Simulation summary

Li2Ba2CeS5 [C2/m]
functional: r2SCAN
hole effective mass at 13 degrees from the direction perpendicular to the ab plane: 1.7 m_e
mh* (∥ b): 3.0 m_e
mh at 13° to [100]: 4.1 m_e

Mn2NbO3(PO4) [Cm]
functional: r²SCAN+U
hole effective mass along [10−1]: 2.1 m_e
mh* (∥ b): 6.7 m_e
hole eff. mass (14° from [101]): 13 m_e

PmZn3P3 [P63/mmc]
functional: r2SCAN
hole effective mass in the ab plane: 0.36 m_e
m*h,∥c: 0.70 m_e

Cu2ZnO4 [I41/amd]
functional: r2SCAN
hole effective mass in the ab plane: 6.3 m_e
m*h,∥c: 1.6 m_e

Ti2I2BrCl [Pmn21]
functional: r²SCAN+U+rVV10
mh* (∥ b): 7.9 m_e
hole effective mass along a: 12 m_e

Li3CaReN3 [R-3]
functional: r2SCAN
hole effective mass in the ab plane: 1.4 m_e
m*h,∥c: 1.7 m_e

Mn3O2F4 [C2/m]
functional: r²SCAN+U
hole eff. mass (4° from [10−1]): 3.3 m_e
mh* (∥ b): 6.5 m_e
hole eff. mass (19° from [101]): 7.0 m_e

C30H28S2 [P-1]
functional: r²SCAN+rVV10
effective hole mass at 17 degrees from the direction perpendicular to the a–c plane: 1.1 m_e
mh at 17° to [100]: 8.5 m_e

SrCu2GeS4 [C2]
functional: r2SCAN
hole eff. mass (4° from [10−1]): 0.60 m_e
mh* (∥ b): 1.2 m_e
hole eff. mass (22° from [101]): 1.9 m_e

MgInVO4 [P4122]
functional: r²SCAN+U
hole effective mass in the ab plane: 16 m_e
m*h,∥c: 5.3 m_e

KCd4P3 [R-3m]
functional: r2SCAN
hole effective mass in the ab plane: 0.35 m_e
m*h,∥c: 1.9 m_e

Pa2O2SeS2 [R-3m]
functional: r²SCAN+rVV10
hole effective mass in the ab plane: 0.49 m_e
m*h,∥c: 9.1 m_e

calcium ferrite (CaFe2O4) [Pnma]
functional: r²SCAN+U
mh* (∥ b): 0.79 m_e
m*h,∥c: 2.5 m_e
hole effective mass along a: 38 m_e

SrTiV2O8 [C2/c]
functional: r2SCAN
mh* (∥ b): 1.8 m_e
effective hole mass along a direction tilted 4° from the c axis: 4.1 m_e
hole effective mass at 4° from the a* axis: 24 m_e

Ga2GeBr8 [C2/m]
functional: r²SCAN+rVV10
hole effective mass at 6° from the a* axis: 1.5 m_e
mh* (∥ b): 3.7 m_e
effective hole mass along a direction tilted 6° from the c axis: 5.0 m_e

RbTeSe [C2]
functional: r²SCAN+rVV10
hole effective mass along a: 1.2 m_e
mh* (∥ b): 2.3 m_e
out-of-plane hole effective mass (⊥ ab): 12 m_e